DFT results

- Ni11Ga9 [P4/m, No. 83]: r²SCAN unit cell volume 236.0 Å³, number of formula units Z 1, volume per atom 11.80 Å³
- MnCoGe [P63/mmc]: PBEsol unit cell volume 70.26 Å³, number of atoms in the cell 6
- Hf2ZrGe2 [P4/mbm]: PET-OMat-S (machine-learned potential) unit cell volume 191.8 Å³, number of atoms in the cell 10, volume per atom 19.18 Å³
- cubic Laves phase TaBe2: AM05 unit cell volume (Z = 8) 272.0 Å³
- ZrCoP [P-62m, No. 189]: SevenNet-l3i5 (machine-learned potential) unit cell volume 128.5 Å³, number of formula units Z 3, volume per atom 14.27 Å³
- MnCoNi2B4 [Pm, No. 6]: LDA unit cell volume (Z = 1) 60.71 Å³
- Zn2Cr3FeO8 [C2/m, No. 12]: PBE+U unit cell volume 305.8 Å³, number of atoms in the cell 28
- LiNbO3-type ZnSnO3: rigid-ion Morse (force field) unit cell volume (hexagonal axes) 330.9 Å³, number of atoms in the cell 30
- Mn4Fe2Pt2PdNi [I4mm, No. 107]: r²SCAN unit cell volume 556.6 Å³, number of atoms in the cell 40, volume per atom 13.91 Å³
- ZnO [F-43m, No. 216]: r²SCAN unit cell volume (Z = 4) 94.40 Å³, volume per atom 11.80 Å³
- Pt2RuNiSi4 [Pm]: MACE-MPA-0 (machine-learned potential) unit cell volume (Z = 1) 113.5 Å³
- EuGe2-type SrGe2: LAK unit cell volume 79.50 Å³, number of atoms in the cell 3, volume per atom 26.50 Å³
- α-TiPd: optB88-vdW unit cell volume (4 atoms) 62.49 Å³
- Mg3PtPd2 [P4/mmm, No. 123]: PBEsol unit cell volume (Z = 1) 92.58 Å³, volume per atom 15.43 Å³
- KCoMn2S4 [P2/c]: r²SCAN unit cell volume (Z = 2) 409.4 Å³
- Lu3Ru2Ge3 [Cmcm, No. 63]: PBEsol unit cell volume (32 atoms) 593.1 Å³
- hexagonal SrNiO3: r²SCAN unit cell volume 118.6 Å³, number of atoms in the cell 10
- AuPtCd2Pb2 [F222, No. 22]: SevenNet-l3i5 (machine-learned potential) unit cell volume (Z = 4) 578.7 Å³
- ZrNbN2 [Pmma, No. 51]: r²SCAN unit cell volume (8 atoms) 90.64 Å³
- Ca3Mn2P4 [C2/m]: r²SCAN unit cell volume 371.0 Å³, number of atoms in the cell 18
- HfCu3 [Pmmn, No. 59]: r²SCAN unit cell volume 111.0 Å³, number of formula units Z 2, volume per atom 13.87 Å³
- AlGeBi [I4/mmm, No. 139]: r²SCAN+rVV10 unit cell volume 294.4 Å³, number of formula units Z 4
- CaI2 [P-3m1]: PBE0 unit cell volume 137.3 Å³, number of formula units Z 1
- AuAsO4 [C2/c, No. 15]: N12 (remark: doubtful: it relaxed to a cell whose proportions differ from the given one's by over 8%) unit cell volume (Z = 4) 390.5 Å³, volume per atom 16.27 Å³